Computed values

Formula & Symmetry & Method & Result \\
\hline
ordered Hf0.5Zr0.5S2 & P2/m & PBE+D3(BJ) & conventional cell volume 130.0 Å³; number of atoms in the cell 6 \\
CuAuNiSn2 & P3m1 & HISS & unit-cell volume (5 atoms) 86.89 Å³; volume per atom 17.38 Å³ \\
MoPt2Se6 & C2/m & rev-vdW-DF2 & conventional cell volume 380.4 Å³; number of formula units Z 2 \\
Sn4PbS2Se3 & Imm2 & DFT (r2SCAN) & unit cell volume 541.4 Å³; number of formula units Z 2 \\
In3P2As & Pm & PET-OMat-S (machine-learned potential) & cell volume (Z = 2) 329.7 Å³ \\
vanadium(V) fluoride (VF5) & C222_1 & r²SCAN+U & cell volume 321.4 Å³; number of atoms in the cell 24 \\
calcium hydride chloride (CaHCl) & P6_3/mmc & DFT-PBE & unit cell volume 104.4 Å³; number of formula units Z 2 \\
Na2HgCl4 & Fd-3m & r²SCAN+rVV10 & volume of the unit cell 1412 Å³; number of atoms in the cell 56 \\
Ca2Pt3 & Cmce & DFT (r2SCAN) & volume of the unit cell 421.0 Å³; number of atoms in the cell 20; volume per atom 21.05 Å³ \\
CaCu & P2_1/m & DFT (r2SCAN) & cell volume V (Z = 10) 471.8 Å³ \\
Gd3PtAg3 & R-3 & PBE+U & unit cell volume (hexagonal axes) 998.3 Å³; number of atoms in the cell 42 \\
scotlandite (lead sulphite) & - & DFT (r2SCAN) & unit cell volume 147.0 Å³; number of formula units Z 2 \\